| crystal | space group | functional | remark | net moment [μB/formula unit] |
|---|---|---|---|---|
| Cs2TlBiS3 | Pnma | r2SCAN+rVV10 | - | 0.00 |
| Ni2Ta9S6 | P-62m | r2SCAN | - | 0.00 |
| Co₃Pt₅ | P4/mmm, #123 | BEEF-vdW | - | 7.53 |
| TbNiB | P4/nmm, #129 | r2SCAN | 4f moments left out; the magnetic order is undecided | 0.26 |
| Co2TaAl | Fm-3m | PBE | - | 2.0 |
| KTa₄O₉F₃ | P2₁3, #198 | PBEsol | - | 0.00 |
| Ca₃AgHClF₃ | Imm2, #44 | r2SCAN | - | 0.00 |
| Tc₆IrSi | P-6, #174 | r2SCAN | - | 0.00 |
| SiB4P3 | P-43m | r2SCAN | - | 0.00 |
| Mg₂CdZn₂S₅ | C2, #5 | r2SCAN | - | 0.00 |
| BaCoGa | P2₁/m, #11 | r2SCAN+rVV10 | - | 1.21 |
| NaZnBi₆ | P3m1, #156 | r2SCAN | - | 0.00 |
| Cd₃ZnS₄ | I-42m, #121 | r2SCAN+rVV10 | - | 0.00 |
| MoS2 | C2/m | r2SCAN+rVV10 | - | 0.00 |
| Fe₂AlB₂ | Cmmm, #65 | MVS | - | 3.25 |
| Ra2CuSbF2 | P63/mmc | PBEsol | - | 0.00 |
| ZnZr(BO₃)₂ | R-3, #148 | PBE | - | 0.00 |
| K₃SI | Pm-3m, #221 | r2SCAN+rVV10 | - | 0.00 |
| Eu2Os2I | P63/mmc | r2SCAN+rVV10 | the magnetic order is undecided | 13.93 |
| Ta₃Hf₂MnSb₂ | Pm, #6 | PBE | another spin order may be lower | 0.92 |
| Ag₂Nb₂O₇ | R3m, #160 | r2SCAN | - | 0.00 |
| CaNd63 | Fm-3m | r2SCAN | 4f moments left out | 0.00 |
| Ba2CuO2(BO3) | P2/m | r2SCAN | - | 0.00 |
| EuRhSi | P4/nmm, #129 | r2SCAN | - | 0.00 |